When TbCrO₄ in I4₁22 is calculated with r2SCAN+U, the bulk modulus is 141 GPa.
When hole-type charge carriers in SrAg₂S₂ in P3̄m1 is calculated with HSE06 with spin–orbit coupling, the Seebeck coefficient at 900 K and a carrier concentration of 1e+18 cm⁻³ is 766 uV/K, the Seebeck coefficient at 900 K and a carrier concentration of 1e+19 cm⁻³ is 568 uV/K, the Seebeck coefficient at 900 K and a carrier concentration of 1e+20 cm⁻³ is 371 uV/K and the Seebeck coefficient at 900 K and a carrier concentration of 1e+21 cm⁻³ is 183 uV/K.